Calculated properties

Q: What does DFT (r2SCAN) give for Sr$_4$Tl$_2$N (I4$_1$/amd)?
A: The energy above the convex hull is 0.0 meV/atom, the cohesive energy (E$_{coh}$) is 2.91 eV atom⁻¹, the DOS at the Fermi level is 0.45 per eV per atom, the γ$_{band}$ is 7.42 mJ/(mol K²), the crystal density is 6.12 g/cm^3 and the DFT+SOC formation energy is -0.633 eV atom⁻¹.

Task: estimate the DFT (r2SCAN) result for Rh2Al5 (P63/mmc).
Answer: energy above the convex hull 0.0 meV/atom, cohesive energy (E$_{coh}$) 4.92 eV atom⁻¹, DOS at the Fermi level 0.08 per eV per atom, γ$_{band}$ 1.40 mJ/(mol K²) and crystal density 5.35 g/cm^3

Q: What does DFT (r2SCAN) give for CaMg$_3$Pt (P2$_1$/m)?
A: The energy above the convex hull is 70 meV/atom, the cohesive energy (E$_{coh}$) is 3.06 eV atom⁻¹, the DOS at the Fermi level is 0.44 per eV per atom, the γ$_{band}$ is 5.20 mJ/(mol K²), the crystal density is 4.45 g/cm^3 and the DFT+SOC formation energy is -0.469 eV atom⁻¹.

Task: estimate the DFT (r2SCAN) result for YMg2Au4Ga (R-3m).
Answer: energy above the convex hull 99 meV/atom, cohesive energy (E$_{coh}$) 3.60 eV atom⁻¹, DOS at the Fermi level 0.34 per eV per atom, γ$_{band}$ 6.32 mJ/(mol K²), crystal density 10.81 g/cm^3 and DFT+SOC formation energy -0.597 eV atom⁻¹

Task: estimate the DFT (r2SCAN) result for NbVPd14 (P4/mmm).
Answer: energy above the convex hull 31 meV/atom, cohesive energy (E$_{coh}$) 4.51 eV atom⁻¹, DOS at the Fermi level 0.92 per eV per atom, γ$_{band}$ 34.7 mJ/(mol K²) and crystal density 11.36 g/cm^3

Task: estimate the DFT (r2SCAN) result for ZrTa2Al (P4mm).
Answer: energy above the convex hull 104 meV/atom, cohesive energy (E$_{coh}$) 6.48 eV atom⁻¹, DOS at the Fermi level 0.70 per eV per atom, γ$_{band}$ 6.64 mJ/(mol K²), crystal density 10.68 g/cm^3 and DFT+SOC formation energy -0.183 eV atom⁻¹

Task: estimate the r2SCAN+rVV10 result for LaTh3As4 (Cmmm).
Answer: energy above the convex hull 3 meV/atom, cohesive energy (E$_{coh}$) 6.11 eV atom⁻¹, DOS at the Fermi level 0.51 per eV per atom, γ$_{band}$ 9.68 mJ/(mol K²), crystal density 8.59 g/cm^3 and DFT+SOC formation energy -1.672 eV atom⁻¹

Q: What does DFT (r2SCAN) give for ScTi$_2$Nb (P4/mmm)?
A: The energy above the convex hull is 76 meV/atom, the cohesive energy (E$_{coh}$) is 4.88 eV atom⁻¹, the DOS at the Fermi level is 1.51 per eV per atom, the γ$_{band}$ is 14.24 mJ/(mol K²) and the crystal density is 5.00 g/cm^3.

Q: What does DFT (r2SCAN) give for In$_2$Ga$_4$Sn (Cmmm)?
A: The energy above the convex hull is 131 meV/atom, the cohesive energy (E$_{coh}$) is 2.64 eV atom⁻¹, the DOS at the Fermi level is 0.41 per eV per atom, the γ$_{band}$ is 6.79 mJ/(mol K²), the crystal density is 6.77 g/cm^3 and the DFT+SOC formation energy is 0.133 eV atom⁻¹.

Task: estimate the DFT (r2SCAN) result for Pt$_3$AuB (C2/m).
Answer: energy above the convex hull 0.0 meV/atom, cohesive energy (E$_{coh}$) 5.54 eV atom⁻¹, DOS at the Fermi level 0.31 per eV per atom, γ$_{band}$ 3.65 mJ/(mol K²), crystal density 18.02 g/cm^3 and DFT+SOC formation energy -0.183 eV atom⁻¹

Q: What does DFT (r2SCAN) give for Y4In3Al (P4/mmm)?
A: The energy above the convex hull is 47 meV/atom, the cohesive energy (E$_{coh}$) is 3.97 eV atom⁻¹, the DOS at the Fermi level is 0.42 per eV per atom, the γ$_{band}$ is 8.00 mJ/(mol K²) and the crystal density is 5.87 g/cm^3.

Task: estimate the DFT (r2SCAN) result for V$_5$Ru$_6$Zn (Immm).
Answer: energy above the convex hull 17 meV/atom, cohesive energy (E$_{coh}$) 5.56 eV atom⁻¹, DOS at the Fermi level 0.72 per eV per atom, γ$_{band}$ 20.3 mJ/(mol K²) and crystal density 9.62 g/cm^3

Q: What does DFT (r2SCAN) give for Y$_2$Zr$_3$Ni$_2$ (C2/m)?
A: The energy above the convex hull is 63 meV/atom, the cohesive energy (E$_{coh}$) is 5.14 eV atom⁻¹, the DOS at the Fermi level is 1.09 per eV per atom, the γ$_{band}$ is 17.92 mJ/(mol K²) and the crystal density is 6.19 g/cm^3.

Q: What does r2SCAN+rVV10 give for Y$_6$NiBi$_2$ (P$\bar{6}$2m)?
A: The energy above the convex hull is 4 meV/atom, the cohesive energy (E$_{coh}$) is 4.63 eV atom⁻¹, the DOS at the Fermi level is 0.55 per eV per atom, the γ$_{band}$ is 11.70 mJ/(mol K²), the crystal density is 6.73 g/cm^3 and the DFT+SOC formation energy is -0.608 eV atom⁻¹.

Task: estimate the DFT (r2SCAN) result for Ti$_4$TaRu (C2/m).
Answer: energy above the convex hull 32 meV/atom, cohesive energy (E$_{coh}$) 5.76 eV atom⁻¹, DOS at the Fermi level 1.07 per eV per atom, γ$_{band}$ 15.18 mJ/(mol K²), crystal density 8.04 g/cm^3 and DFT+SOC formation energy -0.262 eV atom⁻¹

Q: What does DFT (r2SCAN) give for Ir2InB2 (I4/mmm)?
A: The energy above the convex hull is 13 meV/atom, the cohesive energy (E$_{coh}$) is 6.04 eV atom⁻¹, the DOS at the Fermi level is 0.34 per eV per atom, the γ$_{band}$ is 4.05 mJ/(mol K²), the crystal density is 13.71 g/cm^3 and the DFT+SOC formation energy is -0.223 eV atom⁻¹.